Simulation summary

crystal  space group  case  theory  remark  calculated forbidden gap width at the crystal surface [eV]
SrFe(PO4)F2 (001) surface  P21/c  top layer O, then O (out of SrPO), F, SrP (out of SrPO) and O2F  r²SCAN+U  -  1.98
BaTe2  I4/mcm  (112) surface, ending in Te over Ba2Te2  r²SCAN+rVV10  -  0.73
Ba2VN3  Cmce  (021) surface, ending in Ba over N, Ba, N, V, N and BaN2  DFT (r2SCAN)  -  1.38
bismuth scandate (001) surface  C2/m  top layer O, then Bi  DFT (r2SCAN)  -  2.70
Ba4Mg(CN2)4F2 (001) surface  P21/c  top layer BaN2, then C  DFT (r2SCAN)  -  3.32
Ca4Ta2O9 (10-3) surface  P21/c  top layer Ca2Ta2O5, then O  DFT (r2SCAN)  -  3.97
barium thiocyanate (11-1) surface  C2/c  top layer S, then C  DFT (r2SCAN)  -  4.15
barium bromosilicate (110) surface  C2/c  top layer a half layer of Br, then Br and Ba  r²SCAN+rVV10  -  4.47
calcium-ferrite-type CaGa2O4  Pnma  (100) surface, ending in Ca over O  DFT (r2SCAN)  -  3.24
C9H10AgNO3  P21  (001) surface, ending in H over H and C  r²SCAN+rVV10  -  3.41
8H-zinc sulfide (21-30) surface  -  top layer ZnS (out of Zn3S3), then Zn2S2 (out of Zn3S3) and Zn2S2  DFT (r2SCAN)  -  2.28
CuNi9O10 (2-21) surface  P-1  top layer CuNi9O10, then CuNi9O10  r²SCAN+U  -  0.50
Rb2AgNbS4  Fddd  (001) surface, ending in Rb over 2 S  r²SCAN+rVV10  -  2.47
Zn2OS  I-42d  (101) surface, ending in half a plane of Zn over S  DFT (r2SCAN)  -  1.72
LiErSe2 (10-17) surface  R-3m  top layer a half layer of Li, then Se  DFT (r2SCAN)  4f levels left out  2.04
Nd3MnAlS7 (11-20) surface  P63  top layer Nd, then NdS2  DFT (r2SCAN)  4f levels left out  1.78